First-principles data

| Crystal | Space group | Functional | Result |
|---|---|---|---|
| PaO | Fm-3m | r2SCAN meta-GGA | conventional cell volume 119.1 Å³; number of atoms in the cell 8 |
| Cl6 Cs1 P1 | F-43m, No. 216 | HSE06 hybrid DFT | conventional cell volume (32 atoms) 1138 Å³ |
| Ba1 Mg1 Te2 | Pnma, No. 62 | r²SCAN+rVV10 | conventional cell volume 556.0 Å³; number of atoms in the cell 16 |
| Cl1 H1 S1 Zr1 | R3m, No. 160 | PET-OMat-S+D3(BJ) (machine-learned potential) | conventional cell volume (hexagonal axes, Z = 3) 199.0 Å³; volume per atom 16.59 Å³ |
| 3R-TaSe2 | - | rVV10 | conventional cell volume (hexagonal axes) 205.8 Å³; number of formula units Z 3 |
| Si1 Sn1 | P3m1, No. 156 | DFT-LDA | conventional cell volume (10 atoms) 267.2 Å³; volume per atom 26.72 Å³ |
| NbMo5 | P-3m1 | PET-OMAD-S (machine-learned potential) | conventional cell volume (6 atoms) 93.85 Å³ |
| Hf3 Pb1 | Pm-3n, No. 223 | SOGGA | conventional cell volume 171.0 Å³; number of formula units Z 2 |